{"compound": "Sc2GeSe", "space_group": "R-3m", "method": "r²SCAN+rVV10", "cell volume V (hexagonal axes, Z = 3) [Å³]": 248.0}
{"compound": "Ba2AuC2", "space_group": "C2/m", "method": "PBE", "unit cell volume (10 atoms) [Å³]": 285.7}
{"compound": "Al2AsP", "space_group": "P-4m2", "method": "PBE", "unit-cell volume (4 atoms) [Å³]": 88.59, "volume per atom [Å³]": 22.15}
{"compound": "B5SbAs4", "space_group": "R3m", "method": "SevenNet-l3i5 (machine-learned potential)", "unit cell volume (hexagonal axes) [Å³]": 441.2, "number of atoms in the cell": 30}
{"compound": "Cs4KBr5", "space_group": "I-4m2", "method": "r²SCAN+rVV10", "unit cell volume [Å³]": 793.2, "number of atoms in the cell": 20, "volume per atom [Å³]": 39.66}
{"compound": "AlAuPt2", "space_group": "P4/mmm", "method": "MACE-MPA-0 (machine-learned potential)", "unit cell volume [Å³]": 62.49, "number of formula units Z": 1}
{"compound": "Al3Ag", "space_group": "I4/mmm", "method": "PBE", "cell volume [Å³]": 135.7, "number of atoms in the cell": 8, "volume per atom [Å³]": 16.96}
{"compound": "SnSi4C5", "space_group": "I-4m2", "method": "PBE", "unit cell volume [Å³]": 231.5, "number of formula units Z": 2}
{"compound": "CrMo3N4", "space_group": "P-6m2", "method": "PET-OMat-S (machine-learned potential)", "cell volume V [Å³]": 76.92, "number of atoms in the cell": 8, "volume per atom [Å³]": 9.614}
{"compound": "Cu2MgO3", "space_group": "Pmmn", "method": "PET-OMat-S (machine-learned potential)", "unit cell volume [Å³]": 125.0, "number of formula units Z": 2}
{"compound": "Bi2MgF12", "space_group": "P-1", "method": "HSE06+D3", "conventional cell volume [Å³]": 217.4, "number of formula units Z": 1}
{"compound": "Tl2PdSe2", "space_group": "Pbam", "method": "r²SCAN+rVV10", "volume of the unit cell [Å³]": 253.6, "number of atoms in the cell": 10}